Task: estimate the r²SCAN result for La$_4$YSi$_2$O$_{12}$ (space group No. 8).
Answer: conventional cell volume (38 atoms) 528.3 Å³

Q: What does r²SCAN+rVV10 give for NiRh4Bi5 (space group P4/mmm)?
A: The unit-cell volume (Z = 1) is 211.9 Å³ and the volume per atom is 21.19 Å³.

Q: What does r²SCAN+SOC give for TiRhCu (space group No. 15)?
A: The cell volume V is 166.0 Å³ and the number of atoms in the cell is 12.

Task: estimate the r²SCAN result for Ce$_2$GaB$_9$ (space group No. 65).
Answer: cell volume V (48 atoms) 552.0 Å³ and volume per atom 11.50 Å³

Task: estimate the HSE result for ScPtCuTl (space group F-43m).
Answer: conventional cell volume (16 atoms) 280.2 Å³

Task: estimate the PET-OMat-S (machine-learned potential) result for NbPd (space group No. 129).
Answer: cell volume (Z = 2) 67.49 Å³

Task: estimate the GGA-PBE result for rock-salt LaSe (space group Fm-3m).
Answer: unit cell volume (8 atoms) 227.4 Å³

Task: estimate the EAM (force field) result for Ni2Cu5 (space group C2/m).
Answer: unit-cell volume (Z = 2) 162.0 Å³